DFT (PBEsol) gives Sc5YN6 (Pmmm) a unit cell volume of 140.7 Å³ and a number of formula units Z of 1.
DFT (PBEsol) gives GaAgRhMg (F-43m) a unit cell volume of 240.5 Å³ and a number of formula units Z of 4.
PET-OMat-S (machine-learned potential) gives lanthanum digermanide (LaGe2) (P-3m1) a unit cell volume of 73.29 Å³ and a number of formula units Z of 1.
HSE06 hybrid DFT gives Hg4SiGe3Te4 (P3m1) a unit cell volume of 346.4 Å³ and a number of atoms in the cell of 12.